DFT results

Calculations on the rock-salt TbN(100)/cubic Si(100) heterointerface with r²SCAN+rVV10 with HSE06 band edges (remark: 4f levels left out) yield a VBM of TbN relative to Si of -0.520 eV and a CBM of TbN relative to Si of -0.907 eV. Calculations on the cubic RbCaF₃(110)/cubic Ge(110) heterointerface, coincidence cell 2 with r²SCAN+rVV10 with HSE06 band edges yield a VBM of RbCaF₃ relative to Ge of -6.25 eV and a CBM of RbCaF₃ relative to Ge of 1.80 eV.